Cu2Ga2S3Te (P3m1) / r²SCAN+D3(BJ) / conventional cell volume 165.7 Å³ / number of formula units Z 1
gold tin germanide (AuSn5Ge) (P3m1) / DFT (r2SCAN) / cell volume 2301 Å³ / number of atoms in the cell 77
Li7CaBi intermetallic (P3m1) / r²SCAN+rVV10 / unit cell volume (9 atoms) 198.8 Å³ / volume per atom 22.09 Å³
AlNi2In intermetallic (P63/mmc) / DFT (PBEsol) / conventional cell volume 112.0 Å³ / number of atoms in the cell 8
magnesium nickel oxide (MgNi2O4) (I41/amd) / r²SCAN+U / unit cell volume 278.9 Å³ / number of formula units Z 4
Zr3P (Cmcm) / DFT (r2SCAN) / volume of the unit cell (Z = 4) 320.2 Å³
samarium bismuth oxide (SmBiO4) (C2/c) / r²SCAN+rVV10 / unit cell volume (24 atoms) 329.3 Å³ / volume per atom 13.72 Å³
C3CoN3Ra3 (P63/m) / DFT (r2SCAN) / unit cell volume (Z = 2) 443.0 Å³
AlSbSe4 (I222) / r²SCAN+rVV10 / volume of the unit cell (Z = 2) 372.2 Å³
rutile SnO2 (P42/mnm) / rigid-ion Morse (force field) / cell volume V 71.80 Å³ / number of formula units Z 2 / volume per atom 11.97 Å³
hafnium tantalum carbide (HfTaC2) (R-3m) / r²SCAN-L / unit cell volume (hexagonal axes, Z = 3) 141.2 Å³
lead titanium tin oxide (Pb2TiSnO6) (P4/mmm) / SevenNet-l3i5 (machine-learned potential) / unit cell volume (10 atoms) 132.9 Å³
YSc4N5 (C2/m) / PET-OMAD-S (machine-learned potential) / cell volume V (Z = 2) 235.7 Å³
Pb2FeO2(PO4) (Cmcm) / r²SCAN+U / unit cell volume 590.0 Å³ / number of atoms in the cell 40 / volume per atom 14.75 Å³
BaBi2 intermetallic (C2/m) / hybrid DFT (HSE06) / unit cell volume 475.4 Å³ / number of formula units Z 4
lithium bismuth oxide (LiBi3O8) (P21/c) / DFT (r2SCAN) / conventional cell volume (Z = 2) 314.9 Å³
antiferroelectric orthorhombic lead hafnium oxide / AM05 / volume of the conventional unit cell (Z = 8) 559.6 Å³
lanthanum ruthenium silicide (LaRu2Si2) (P4/nmm) / DFT (r2SCAN) / cell volume V 176.2 Å³ / number of atoms in the cell 10
CaTiN2O8 (P-3) / DFT (PBEsol) / cell volume V (12 atoms) 121.5 Å³
quaternary Heusler AlCoFeTi / AM05 / unit-cell volume (Z = 4) 188.2 Å³
YbPd2Pb intermetallic (Fm-3m) / DFT (r2SCAN) / unit cell volume 317.1 Å³ / number of atoms in the cell 16
Hf2Pd3Ag (P4mm) / DFT (PBEsol) / conventional cell volume (Z = 1) 101.1 Å³
CoP2 (P21/c) / r²SCAN0 / cell volume V 151.1 Å³ / number of atoms in the cell 12 / volume per atom 12.59 Å³
BaIr2Ga5 (Immm) / DFT (r2SCAN) / unit-cell volume 329.6 Å³ / number of formula units Z 2